Computed values

1. Mg₅CdS₆ [P31m, No. 157]: HSE06 ΔEf -1.44 eV atom⁻¹
2. CrPd₆Bi [P4/mmm, No. 123]: r2SCAN plasma frequency 2.94 eV, rms band velocity at the Fermi level 2.55 ×10⁵ m/s, ρ0 × λ 17.1 ×10⁻¹⁶ Ω m², minimum plasma energy ħω_p 2.69 eV, maximum plasma energy ħω_p 3.38 eV, product of resistivity and electron mean free path along the most favourable axis 13.1 ×10⁻¹⁶ Ω m²
3. Bi substituting for Ge or Si at the Si₀.₅Ge₀.₅/Si(111) heterointerface, 1.95×10¹⁴ per cm²: HSE06 (remark: the alloy is an ordered stand-in) energy on the substitutional site in the interior of Si relative to the main interface site 0.01 eV, energy of the substitutional solute in the first atomic layer on the Si side, relative to the primary interface site 0.00 eV, E_rel (Ge site, Si₀.₅Ge₀.₅ interior, main interface site = 0) 0.07 eV
4. MoGaO₂ [R-3m, No. 166]: r2SCAN electronic DOS in a window of about ±0.2 eV centered on the Fermi energy 0.334 states/eV per atom, average vF 6.293 10⁵ m/s
5. Ag₃CrO₄F [P-43m, No. 215]: r2SCAN rigidity modulus 6.3 GPa, Young's modulus (Y) 18.3 GPa, transverse contraction ratio 0.46, mass per unit volume 5.97 g/cc, hydrostatic bulk modulus 76.4 GPa, universal anisotropy index (5G_V/GR + KV/KR − 6) 0.43
6. La₂Rh₃ [Cmce, No. 64]: r2SCAN resistivity × MFP, worst axis 35.5 ×10⁻¹⁶ Ω m²
7. Ca₃ScAu₄ [P4/mmm, No. 123]: r2SCAN (remark: metallic, and in good metals electrons carry most of the heat) B/G ratio 2.68, longitudinal sound velocity 3.34 km s⁻¹, vt 1.67 km s⁻¹, mean sound speed 1.87 km s⁻¹, ΘD 198 K, minimum lattice contribution to the thermal conductivity 0.47 W/(m K)
8. PuCl₄F [I4/m, No. 87]: r2SCAN+rVV10 NN Pu–F separation 2.22 angstrom, NN Pu–Cl separation 2.46 angstrom